Simulation summary

At the DFT (LDA) level, TiRh2 (space group Cmmm) shows a DOS within ~0.2 eV of EF of 0.681 states/eV per atom. At the DFT (r2SCAN) level, Li2CaP2O7 (space group R32) shows an average Bader charge of Li of 0.91 e, an average Bader charge of Ca of 1.69 e, an average Bader charge of P of 3.89 e and an average Bader charge of O of -1.61 e. According to DFT (PBEsol), IrIn2 (space group P-62m) has a DOS within ~0.2 eV of EF of 0.374 states/eV per atom, an arithmetic mean of the Voigt and Reuss shear moduli of 36.48 GPa, an E_VRH of 99.69 GPa, a C11 of 201.9 GPa, a C12 of 119.2 GPa and a C13 of 114.1 GPa. At the DFT (r2SCAN) level, RbInAsH (space group P3m1) shows a theoretical band-gap energy of 1.10 eV. At the DFT (r2SCAN) level, FeB-type HfSi (space group Pnma) (at 600 K) (remark: metallic, and in good metals electrons carry most of the heat; by r2SCAN, their part is 41 W/(m K) at 300 K; the lattice part leaves out scattering by electrons, so may be too high) shows a lattice contribution to the thermal conductivity parallel to a of 16 W/m-K, a κL along b of 20 W/m-K and a LTC along the c-axis of 16 W/m-K. According to r2SCAN + SOC, Y3NbCo8 (space group R3m) has an upper limit of the energy product of 48 kJ/m³ and a spin-only saturation magnetization μ₀M_s of 0.50 T. According to DFT (r2SCAN), Ac5Ru2O12 (space group C2/m) has a mean-field ordering temperature of 338 K, a Curie–Weiss temperature of 122 K, a total magnon bandwidth W_mag of 121 meV and a maximum spin wave speed c_max of 19 km/s. At the DFT (LDA) level, SrNiBr6 (space group R-3m) (remark: doubtful: it relaxed to a cell whose proportions differ from the given one's by over 8%) shows a softest optical mode frequency at q = 0 (negative if unstable) of -41.09 cm-1. According to r2SCAN+rVV10 with HSE06 band edges, 1L Bi2Se3/ZrSiSe (remark: this method failed a lab check: a barrier's change between two contacts, against spectra) has a ΦBp of 1.349 eV. At the hybrid DFT (HSE06) level, diffusion of interstitial Ca in bixbyite Sc2O3 (q=+2) shows a ΔEm for 3D migration of 2.25 eV. At the DFT (r2SCAN) level, FeTi3S6 (space group P-31c) shows an enthalpy of formation of -1.34 eV atom⁻¹. According to DFT (r2SCAN), LaNiGeSi (space group Cmcm) has a bulk modulus B of 107 GPa. At the DFT (r2SCAN) level, IrIn5 (space group I4/mcm) shows an imaginary part of the interband dielectric function at 3 eV of 21 and an imaginary part of the interband dielectric function at 5 eV of 6.8. At the DFT (r2SCAN) level, PbUO4 (space group Pbcm) shows a highest phonon frequency ω_max of 793 cm-1, a maximum longitudinal phonon frequency at the Gamma point of 793 cm-1, a phonon band centre of 266 cm-1, a Debye temperature θD from the average phonon frequency of 509 K, a widest phononic band gap of 54 cm-1 and a vibrational zero-point energy of 49.4 meV/atom. At the DFT (r2SCAN) level, LuPt2Si2 (space group P4/nmm) shows a ρλ product along the least favorable axis of 18.2 ×10⁻¹⁶ Ω m². At the DFT (r2SCAN) level, Ca3Ag2Al9 (space group Immm) shows an unscreened Drude ħω_p of 3.31 eV, a smallest eigenvalue of the unscreened plasma frequency tensor of 2.79 eV, a lowest plasmon energy ħω_pl of 13.37 eV, a −ε′/ε″ (633 nm) of 0.22, a solar absorptivity of the opaque material of 37 % and a luminous transmittance of a 10 nm thick film of 17 %. According to BLYP+D3(BJ), a P-on-O substitution (P_O) (site 1 of 3) in Sr2ZnO3 (space group Pnma) (1 in 24) has a theoretical largest energy gap near the Fermi level of 1.726 eV and a theoretical E_LUMO − E_HOMO of 0.211 eV. According to DFT (r2SCAN), V3CoRu2 (space group Cmmm) has an enthalpy of formation of -0.27 eV atom⁻¹. According to DFT (r2SCAN), SrCaSn (space group P63/mmc) has a CIE L* of 79, a CIELAB a* (+ red, − green) of -4, a color parameter b* of 2 and a chroma C* of 5. According to DFT (r2SCAN), NiPdPtAl (space group Pmmm) has an electric field gradient Vzz at Ni of -1.19 ×10²¹ V/m², a quadrupole asymmetry parameter for nickel of 0.16, a magnitude of CQ(Ni) of 4.65 MHz, a position of the highest-frequency peak in the nickel NQR spectrum of 2.34 MHz, an electric field gradient Vzz at Pd of -6.90 ×10²¹ V/m² and a quadrupole asymmetry parameter for palladium of 0.58. At the DFT (r2SCAN) level, Ta2V3C4 (space group C2/m) shows a stiffness coefficient c44 of 163 GPa, a stiffness coefficient c55 of 180 GPa, a stiffness coefficient c66 of 142 GPa, a stiffness coefficient c15 of -1.0 GPa, a stiffness coefficient c25 of -6.1 GPa and a stiffness coefficient c35 of 62.1 GPa. According to DFT (r2SCAN), CuAlI4 (space group I-4) has a V/N of 37.9 Å³ per atom. At the DFT (r2SCAN) level, Yb5Pt2 (space group C2/c) shows an unscreened plasma frequency of 1.76 eV, an rms electron group velocity at EF of 1.99 ×10⁵ m/s, a resistivity–mean free path product (ρλ) of 33.7 ×10⁻¹⁶ Ω m², a smallest intraband plasma frequency of 1.50 eV, a Drude plasma energy (maximum over directions) of 2.03 eV and a product of bulk resistivity and mean free path (ρ0λ) along the optimal axis of 26.1 ×10⁻¹⁶ Ω m². At the r2SCAN with HSE06 band edges level, a Li-on-Mg substitution (Li_Mg) in Mg4ZrN4 (space group P-1) (site 2i at 0.24 1.0 0.08) (remark: further charges may be stable) shows an acceptor ionization energy (0/1-) of 0.70 eV and an Ec − ε(0/1-) of 1.71 eV.